Compound; Method; Remark; Result
Mo3Al2C(100) on Cu(100); r2SCAN+rVV10; -; "ideal work of separation (W_sep) 3.45 J/m2; shortest interatomic distance across the interface 2.00 Å; work function difference (Mo3Al2C minus Cu) -0.360 eV"
Ba4Sb2O(101) on Ba2ZnAs2(110); r2SCAN+rVV10; -; "ideal work of separation (W_sep) 0.807 J/m2; shortest interatomic distance across the interface 2.43 Å; interface dipole potential step ΔV -0.315 eV"
Mg3NF3(100) on Cu2O(110); r2SCAN+rVV10; -; "ideal work of separation (W_sep) 1.57 J/m2; shortest interatomic distance across the interface 1.87 Å; interface dipole potential step ΔV -1.79 eV"
hexagonal CdSe(10-10) on Al2TiO5(011); r2SCAN+rVV10; -; "ideal work of separation (W_sep) 0.30 J/m2; shortest interatomic distance across the interface 2.47 Å; interface dipole potential step ΔV 0.42 eV"
VH2(111) on Li3As(10-10); r2SCAN+rVV10; this method failed a lab check: work of separation; ideal work of separation (W_sep) 0.567 J/m2
AlSb(111)B on Bi2Te3(0001); r2SCAN+rVV10; -; "ideal work of separation (W_sep) 0.35 J/m2; shortest interatomic distance across the interface 2.70 Å"
Zr2InN(0001) on Bi2SiO5(100); r2SCAN+rVV10; this method failed a lab check: work of separation; ideal work of separation (W_sep) 5.38 J/m2
film of Cu(111) on Mo-terminated tungsten carbide-structured MoC(0001); r2SCAN+rVV10; -; "separation work 3.91 J/m2; adhesion energy W_ad (capped at twice the metal's surface energy) 3.71 J/m2; wetting angle θ 0 deg; interfacial distance 2.24 Å"
NaHF2(01-12) on InSe(0001) (P6_3/mmc); r2SCAN+rVV10; -; "ideal work of separation (W_sep) 0.197 J/m2; shortest interatomic distance across the interface 3.14 Å; interface dipole potential step ΔV -0.175 eV"
FePt(101) on HfMo2(111); r2SCAN+rVV10; -; "ideal work of separation (W_sep) 4.80 J/m2; shortest interatomic distance across the interface 2.45 Å; work function difference (FePt minus HfMo2) 1.11 eV"
P63/mmc MoSe2(0001) on I41/a NbO2(100); r2SCAN+rVV10; -; "ideal work of separation (W_sep) 0.35 J/m2; shortest interatomic distance across the interface 3.11 Å; interface dipole potential step ΔV 0.84 eV"
LaCuOS(102) on MoO3(100); r2SCAN+rVV10; -; "ideal work of separation (W_sep) 0.842 J/m2; shortest interatomic distance across the interface 2.47 Å; interface dipole potential step ΔV -2.39 eV"
Zr5Al3C(0001) on Ru(0001); r2SCAN+rVV10; -; "ideal work of separation (W_sep) 4.64 J/m2; shortest interatomic distance across the interface 2.43 Å; work function difference (Zr5Al3C minus Ru) -0.925 eV"
P63/mmc Hf2S(0001) on P63/mmc Ti2AlC(0001); r2SCAN+rVV10; -; "ideal work of separation (W_sep) 3.88 J/m2; shortest interatomic distance across the interface 2.83 Å; work function difference (Hf2S minus Ti2AlC) -0.44 eV"
LaMg2(111) on B6O(0001); r2SCAN+rVV10; this method failed a lab check: work of separation; ideal work of separation (W_sep) 3.26 J/m2
Ti3AlC(100) on AlB2-type YSi2(10-10); r2SCAN+rVV10; -; "ideal work of separation (W_sep) 4.13 J/m2; shortest interatomic distance across the interface 2.57 Å; work function difference (Ti3AlC minus YSi2) -0.13 eV"
AgInS2(110) on ZnSnAs2(110); r2SCAN+rVV10; -; "ideal work of adhesion 1.34 J/m2; shortest interatomic distance across the interface 2.40 Å; interfacial dipole shift 0.32 eV"
NiSb(10-10) on BeO(10-10); r2SCAN+rVV10; this method failed a lab check: work of separation; ideal work of separation (W_sep) 0.35 J/m2
V3B4(110) on ScVO4(100); r2SCAN+rVV10; this method failed a lab check: work of separation; ideal work of separation (W_sep) 1.32 J/m2
Ir(001) on TiN(110) (rock salt structure); r2SCAN+rVV10; -; "separation work 4.24 J/m2; adhesion energy W_ad (capped at twice the metal's surface energy) 4.24 J/m2; wetting angle θ 78.9 deg; interfacial distance 2.00 Å"
Fm-3m DyH2(111) on P63/mmc Mo2GaC(10-10), fit 3; r2SCAN+rVV10; -; "ideal work of separation (W_sep) 1.60 J/m2; shortest interatomic distance across the interface 1.82 Å; work function difference (DyH2 minus Mo2GaC) -1.27 eV"
NiAl(110) on MgO(100); r2SCAN+rVV10; this method failed a lab check: work of separation; ideal work of separation (W_sep) 0.683 J/m2
NiSi2(110) on ZrRh3(110); r2SCAN+rVV10; -; "ideal work of separation (W_sep) 4.58 J/m2; shortest interatomic distance across the interface 2.31 Å; work function difference (NiSi2 minus ZrRh3) 0.41 eV"
C2/m Ga2O3(100) on Pm-3m BaZrO3(100); r2SCAN+rVV10; -; "ideal work of separation (W_sep) 1.80 J/m2; shortest interatomic distance across the interface 2.03 Å; interface dipole potential step ΔV 1.46 eV"